Calculated properties

When a two-dimensional crystal of WSTe (space group Pmma) (2 ML) is calculated with HSE12, the calculated minimum direct energy gap is 1.852 eV.
We ran r2SCAN+rVV10 on NH4AlCl4 (space group I41/a) and found that its E_f is -1.20 eV/atom.